DFT results

Within r2SCAN meta-GGA, TiNbMnRh (space group P4mm) is found to have a worst-axis resistivity scaling figure of merit ρ0 × λ of 147 ×10⁻¹⁶ Ω m².
WTiO4 (space group I41md) (+0.8% biaxial strain in the (001) plane) was studied in PBEsol+DMFT, where its largest long-lived d-shell local moment in the paramagnetic state equals 0.074 Bohr magnetons, its max. instantaneous d moment equals 1.224 Bohr magnetons and its quasiparticle mass enhancement factor m*/mb equals 1.051.
Within r2SCAN meta-GGA, Ba2PdPt3Sb4 (space group P-4m2) is found to have a g(EF) of 0.51 per eV per atom.
sarrabusite (Pb5Cu(SeO3)4Cl4) was studied in r2SCAN meta-GGA, where its avg. Bader vol. (Pb) equals 21.8 Å^3, its avg. Bader vol. (Cu) equals 9.6 Å^3, its avg. Bader vol. (Se) equals 15.9 Å^3, its avg. Bader vol. (Cl) equals 29.7 Å^3 and its avg. Bader vol. (O) equals 14.2 Å^3.
CaMnAlO4 (space group Pc) was studied in r2SCAN+U, where its D_calc equals 4.39 g/cc.
Within r2SCAN+rVV10, CsTa(PO4)2(001) surface (space group C2/m) (remark: may be polar) is found to have a surface energy σ of 1.2 J m-2.
Ag5Mn2F12 (space group C2/m) was studied in r2SCAN+U, where its linear pressure coefficient of Eg equals -17.2 meV/GPa, its calculated hydrostatic deformation potential of the gap (dE_g/dlnV) equals 0.89 eV, its calculated direct band gap deformation potential ∂Eg,dir/∂ln V equals 1.87 eV, its d ln μ/d ln V of the magnetic moment μ equals -0.04 and its modulus of hydrostatic compression equals 51.6 GPa.
Within r2SCAN meta-GGA, MgPd2Bi (space group P4/mmm) is found to have a minimum Mg–Pd interatomic distance of 2.77 Å and a minimum Pd–Bi interatomic distance of 3.00 Å.
P-type carriers in Ba3SrSb2O9 (space group P-1) was studied in r2SCAN + SOC (remark: The holes are so heavy that they may hop rather than move in bands, which the calculation assumes), where its thermopower S with 1e+18 carriers/cm³ at 300 K equals 726 μV/K, its thermopower S with 1e+19 carriers/cm³ at 300 K equals 528 μV/K, its thermopower S with 1e+20 carriers/cm³ at 300 K equals 331 μV/K and its thermopower S with 1e+21 carriers/cm³ at 300 K equals 139 μV/K.
In2Al5Sb4As3 (space group R3m) was studied in GGA-PBEsol, where its softest optical mode frequency at q = 0 (negative if unstable) equals 26.34 1/cm.
Within HSE06 hybrid DFT, H(i) in HgCdO2 (space group R-3m) is found to have a (0/+) donor level above the valence band of 1.85 eV and a donor ionization energy (0/+) of 0.07 eV.
Within r2SCAN+rVV10, AsTeSe4 (space group C2/m) is found to have an ε1 at 633 nm of 25 and a dielectric loss factor ε″ at 633 nm wavelength of 9.7.
Within r2SCAN+rVV10, C10H10Br4I2N2O2U (space group P-1) is found to have a calculated minimum vertical gap between the valence and conduction bands of 2.21 eV and a calculated electronic band gap Eg with SOC included of 1.89 eV.
Mg2Au3Ag4 (space group C2/m) was studied in GGA-PBEsol, where its E_f equals -0.3 eV/atom.
Within optB86b-vdW, Dy2O3 (space group Ia-3) is found to have a unit-cell edge length a of 10.607 Å. Experiment gives Dy2O3 (Ia-3) a = 10.65 Å (D5_3 (bixbyite type), diffraction).
P-type carriers in BaCuScS3 (space group Cmcm) was studied in r2SCAN + SOC (remark: The undoped crystal's own electrons and holes change the coefficient by 10 μV/K or more up to 10¹⁸ per cm³ at 900 K, and the second set's often at heavier doping and lower temperature too. Those values hang on the gap, and on giving electrons and holes the same relaxation time. r2SCAN usually makes a gap too narrow. HSE06 gives these bands a gap of 1.76 eV), where its maximum PF/τ at 300 K with a Seebeck coefficient of at least 100 μV/K in magnitude equals 5.6 ×10¹⁰ W/(m K² s).